GaAl3As2Sb2 (P-4m2)
functional: DFT (r2SCAN)
volume of the conventional unit cell: 207.0 Å³
number of formula units Z: 1

CuPtNi2Al2 (Amm2)
functional: PET-OMat-S (machine-learned potential)
cell volume: 153.4 Å³
number of formula units Z: 2

Ti4Ga2GeC (P-3m1)
functional: DFT (r2SCAN)
unit cell volume (Z = 1): 120.7 Å³

InGaSe2 (P63mc)
functional: r2SCAN+rVV10
volume of the unit cell (8 atoms): 214.6 Å³

RuNi4Al5 (P4/mmm)
functional: r2SCAN+rVV10
volume of the unit cell (10 atoms): 120.3 Å³

Mg7In5 (Cmmm)
functional: DFT (r2SCAN)
unit cell volume: 539.0 Å³
number of atoms in the cell: 24
volume per atom: 22.46 Å³

W2Sn3Se10 (C2/m)
functional: r2SCAN+rVV10
cell volume V: 740.4 Å³
number of atoms in the cell: 30

PbGeSe2 (I41/amd)
functional: rev-vdW-DF2
cell volume: 416.1 Å³
number of formula units Z: 4